Compound & Space group & Theory & Remark & Result \\
\hline
radium iridium platinum oxide RaIrPtO$_{6}$ & P312 & GAM & doubtful & unit-cell volume (Z = 1) 147.2 Å³ \\
MgVAsO6 & Cm & PBEsol & - & unit-cell volume 224.0 Å³; number of atoms in the cell 18 \\
nickel gold silicide NiAu$_{2}$Si & I4/mmm & HSE06 & - & unit-cell volume (8 atoms) 117.3 Å³ \\
AgC & P63/mmc & SevenNet-0 (machine-learned potential) & - & unit-cell volume (Z = 2) 59.19 Å³ \\
cesium bismuth oxide Cs$_{2}$Bi$_{2}$O$_{5}$ & P1 & PBEsol & - & unit-cell volume 208.6 Å³; number of atoms in the cell 9 \\
CdO & Fm-3m & revTPSS & - & unit-cell volume (8 atoms) 105.8 Å³; volume per atom 13.23 Å³ \\
NbMoRuC & P-6m2 & PBEsol & - & unit-cell volume (8 atoms) 104.5 Å³; volume per atom 13.06 Å³ \\
ZnPb$_{5}$Se$_{5}$Te & P3 & r2SCAN & - & unit-cell volume (Z = 1) 421.1 Å³ \\
SrZrO3 & Pnma & SevenNet-l3i5 (machine-learned potential) & - & unit-cell volume (Z = 4) 286.7 Å³; volume per atom 14.33 Å³ \\
Cs2SiAs2 & P42/mcm & HSEsol & - & unit-cell volume 350.3 Å³; number of formula units Z 2 \\
potassium rhodium telluride KRhTe$_{2}$ & P$\bar{3}$m1 & optB86b-vdW & - & unit-cell volume 112.0 Å³; number of atoms in the cell 4; volume per atom 27.99 Å³ \\
Ti3W5 & Im-3m & PBEsol & - & unit-cell volume (Z = 2) 247.9 Å³ \\
C$_{10}$H$_{8}$As$_{3}$O$_{6}$Nb & C2 & HSE06+D3 & - & unit-cell volume (Z = 2) 792.6 Å³ \\
Cr-Ru-Fe-Ga compound CrRuFeGa & F$\bar{4}$3m & WC & - & unit-cell volume (16 atoms) 194.5 Å³ \\
Ba-Sr-Al compound BaSr$_{2}$Al$_{5}$ & P6$_{3}$/mmc & r2SCAN & - & unit-cell volume (Z = 2) 436.0 Å³ \\
cesium niobium oxide CsNbO$_{3}$ & P4mm & HSE06 & - & unit-cell volume (Z = 1) 90.37 Å³; volume per atom 18.07 Å³ \\